r2SCAN predicts that the calcium cobalt osmium silicide CaCoOsSi2 (I-4m2) has a conventional cell volume of 160.1 Å³, a number of atoms in the cell of 10 and a volume per atom of 16.01 Å³. r2SCAN predicts that RuSiO4 (I41md) has a conventional cell volume of 220.1 Å³ and a number of formula units Z of 4. r2SCAN predicts that BaMgThTiO6 (Pc) has a conventional cell volume (Z = 2) of 253.0 Å³. PET-OMAD-S (machine-learned potential) predicts that the strontium aluminum lead oxide SrAl2PbO6 (P4/mmm) has a conventional cell volume (Z = 1) of 107.5 Å³ and a volume per atom of 10.75 Å³. MACE-MPA-0 (machine-learned potential) gives cubic perovskite AgMgF3 a conventional cell volume of 62.99 Å³ and a number of formula units Z of 1. r2SCAN+rVV10 predicts that the bismuth cadmium sulfide Bi2CdS4 (C2/m) has a conventional cell volume (Z = 4) of 682.6 Å³. PBE predicts that intermetallic Zr2Au3In3 (Amm2) has a conventional cell volume (Z = 2) of 331.3 Å³. r2SCAN predicts that simple cubic antimony has a conventional cell volume (1 atom) of 29.46 Å³. PET-OMat-S (machine-learned potential) predicts that Sr2BiCl (R-3m) has a conventional cell volume (hexagonal axes) of 439.6 Å³, a number of formula units Z of 3 and a volume per atom of 36.64 Å³. PBEsol gives In3GaS4 (Pm) a conventional cell volume of 177.9 Å³ and a number of formula units Z of 1. PBEsol predicts that HfZr2MoN4 (I4/mmm) has a conventional cell volume of 179.6 Å³ and a number of formula units Z of 2. PET-OMat-S (machine-learned potential) predicts that the scandium indium aluminum nitride Sc3InAlN5 (I4mm) has a conventional cell volume of 227.3 Å³, a number of formula units Z of 2 and a volume per atom of 11.36 Å³. r2SCAN predicts that intermetallic CrCo3 (Pm-3m) has a conventional cell volume (4 atoms) of 40.79 Å³. r2SCAN predicts that the mercury cadmium zinc telluride HgCd3Zn4Te8 (R3m) has a conventional cell volume (hexagonal axes) of 1529 Å³, a number of formula units Z of 3 and a volume per atom of 31.86 Å³. PET-OMat-S (machine-learned potential) predicts that Hg3HfTi2N6 (C2/m) has a conventional cell volume of 336.2 Å³ and a number of formula units Z of 2. r2SCAN gives Na2ZrGe2O7 (P-1) a conventional cell volume (24 atoms) of 322.8 Å³. PET-OMAD-S (machine-learned potential) gives the magnesium zinc oxide MgZn2O3 (P-4m2) a conventional cell volume of 142.2 Å³ and a number of atoms in the cell of 12. PET-OMat-S (machine-learned potential) predicts that GeSi4 (R3m) has a conventional cell volume (hexagonal axes) of 629.5 Å³ and a number of atoms in the cell of 30. PET-OMat-S (machine-learned potential) gives MgZn3Si4As8 (P1) a conventional cell volume of 364.0 Å³ and a number of formula units Z of 1. HSE06+D3(BJ) predicts that SnSSe (R3m) (remark: doubtful: it relaxed to a cell whose proportions differ from the given one's by over 8%) has a conventional cell volume (hexagonal axes) of 405.0 Å³ and a number of formula units Z of 6. r2SCAN gives NiCoAs2S2 (P21) a conventional cell volume (12 atoms) of 178.7 Å³. r2SCAN predicts that Rh2Ir (Cmcm) has a conventional cell volume of 333.1 Å³ and a number of atoms in the cell of 24. r2SCAN+rVV10 predicts that CoAlCrBSe6 (P-1) has a conventional cell volume of 413.6 Å³ and a number of atoms in the cell of 20. r2SCAN+rVV10 gives the cesium bismuth bromide CsBiBr4 (P4/nbm) a conventional cell volume of 412.3 Å³ and a number of atoms in the cell of 12. revPBE+D3 gives HgCr2Se4 (Fd-3m) (remark: D3 may have made this false) a conventional cell volume of 1212 Å³, a number of formula units Z of 8 and a volume per atom of 21.64 Å³. PBEsol predicts that zinc-blende cupric oxide has a conventional cell volume of 88.30 Å³ and a number of atoms in the cell of 8. r2SCAN gives LiSbTeO6 (P-31c) a conventional cell volume of 219.8 Å³ and a number of atoms in the cell of 18. PBE gives lanthanum tantalate (Pmn21) a conventional cell volume (12 atoms) of 294.8 Å³. MACE-MPA-0 (machine-learned potential) gives Fe2SnGe (P-6m2) a conventional cell volume of 194.9 Å³ and a number of atoms in the cell of 12. PET-OMat-S (machine-learned potential) gives the calcium cobalt phosphide CaCo2P2 (I4/mmm) a conventional cell volume of 141.8 Å³ and a number of atoms in the cell of 10. r2SCAN predicts that the cesium terbium sulfide CsTbS2 (P63/mmc) has a conventional cell volume of 234.4 Å³ and a number of formula units Z of 2. PET-OMAD-S (machine-learned potential) gives Sc4Se3S (Pm-3m) a conventional cell volume of 152.3 Å³ and a number of atoms in the cell of 8.